DFT results

According to DFT-PBE, ScGaN2 in P4/mmm has a unit cell volume (4 atoms) of 43.11 Å³.
According to DFT (r2SCAN), Mg2CdS3 in Cmc21, orthorhombic has a unit cell volume of 564.7 Å³ and a number of atoms in the cell of 24.
At the DFT (r2SCAN) level, Ni2Po2F in R-3m, rhombohedral shows a unit cell volume (hexagonal axes) of 278.6 Å³, a number of formula units Z of 3 and a volume per atom of 18.57 Å³.
According to hybrid DFT (HSE06), LaLuTiO5 in P21/c, monoclinic has a unit cell volume (Z = 4) of 455.4 Å³ and a volume per atom of 14.23 Å³.
According to DFT-PBE, RuSi2 in Fm-3m, cubic has a unit cell volume of 186.0 Å³ and a number of formula units Z of 4.
At the PET-MAD-S 1.6+D3(BJ) (machine-learned potential) level, In9AlGa2Te3Se9 in P31m, trigonal shows a unit cell volume (Z = 1) of 706.0 Å³.
According to DFT (r2SCAN), LaYN2 in R-3m, rhombohedral has a unit cell volume (hexagonal axes) of 199.1 Å³, a number of atoms in the cell of 12 and a volume per atom of 16.59 Å³.
According to MS-B86bl, CrFe3 in Pm-3n (remark: doubtful) has a unit cell volume of 94.63 Å³, a number of atoms in the cell of 8 and a volume per atom of 11.83 Å³.
According to DFT-PBEsol, In4CaBi2 in C2/m, monoclinic has a unit cell volume of 392.5 Å³ and a number of formula units Z of 2.
At the SevenNet-l3i5 (machine-learned potential) level, Yb3SnO in Pm-3m, cubic shows a unit cell volume of 108.6 Å³, a number of atoms in the cell of 5 and a volume per atom of 21.72 Å³.
At the DFT (r2SCAN) level, CaCu2Si in P63/mmc, hexagonal shows a unit cell volume (8 atoms) of 141.5 Å³.
According to PET-MAD-S 1.6 (machine-learned potential), IrCuAl2 in Cmme has a unit cell volume of 213.5 Å³, a number of atoms in the cell of 16 and a volume per atom of 13.34 Å³.
According to hybrid DFT (HSE06), NiIrPt4Al8 in P2/m has a unit cell volume (14 atoms) of 208.7 Å³.
At the DFT-PBE level, Si7C in P-43m, cubic shows a unit cell volume (8 atoms) of 140.7 Å³.
According to SevenNet-l3i5 (machine-learned potential), fluorite-type AuGa2 has a unit cell volume (Z = 4) of 240.3 Å³.
According to DFT (r2SCAN), U2Zr7C5N4 in Immm, orthorhombic has a unit cell volume of 473.0 Å³, a number of atoms in the cell of 36 and a volume per atom of 13.14 Å³.
At the DFT (r2SCAN) level, BaLaIrH6Te in P2/m shows a unit cell volume (10 atoms) of 158.5 Å³.
At the DFT (r2SCAN) level, Ga4OSe4 in Amm2, orthorhombic shows a unit cell volume of 434.7 Å³, a number of formula units Z of 2 and a volume per atom of 24.15 Å³.
According to DFT-PBE, BaPbZr2O6 in Pmm2, orthorhombic has a unit cell volume of 150.8 Å³, a number of formula units Z of 1 and a volume per atom of 15.08 Å³.
According to DFT (r2SCAN), SrPtO3 in Cmcm, orthorhombic has a unit cell volume (Z = 4) of 250.9 Å³.
At the revPBE+D3 level, tremolite (Ca2Mg5Si8O22(OH)2) shows a unit cell volume (82 atoms) of 908.6 Å³ and a volume per atom of 11.08 Å³.
According to DFT (r2SCAN), Hf3Ge2P in Immm, orthorhombic has a unit cell volume (12 atoms) of 229.9 Å³.
At the DFT-PBEsol level, InAlGa2AsSb3 in Pm shows a unit cell volume of 228.9 Å³ and a number of formula units Z of 1.
At the DFT-PBEsol level, MgPtIn in F-43m, cubic shows a unit cell volume of 249.5 Å³ and a number of atoms in the cell of 12.
At the PET-OMat-S+D3(BJ) (machine-learned potential) level, BeMg3SeTeS2 in Cm, monoclinic shows a unit cell volume (16 atoms) of 369.7 Å³ and a volume per atom of 23.10 Å³.
At the PBE+D3(BJ) level, CdCl2 in P-4m2, tetragonal shows a unit cell volume of 85.84 Å³ and a number of formula units Z of 1.
At the DFT (r2SCAN) level, TiNb2Zn6 in P6/mmm, hexagonal shows a unit cell volume of 136.3 Å³ and a number of formula units Z of 1.
At the MACE-MPA-0 (machine-learned potential) level, AlSb shows a unit cell volume (Z = 4) of 239.3 Å³.
At the DFT-PBE level, InAlAsSb in R3m, rhombohedral shows a unit cell volume (hexagonal axes) of 358.2 Å³, a number of atoms in the cell of 12 and a volume per atom of 29.85 Å³.
According to revTPSS, Ta6PdPt in Pm-3, cubic has a unit cell volume of 135.9 Å³ and a number of atoms in the cell of 8.
According to PBE+D3, α-PbO in P4/nmm has a unit cell volume of 84.70 Å³ and a number of atoms in the cell of 4.
At the DFT-PBE level, ZrCoBi in F-43m shows a unit cell volume (Z = 4) of 241.0 Å³.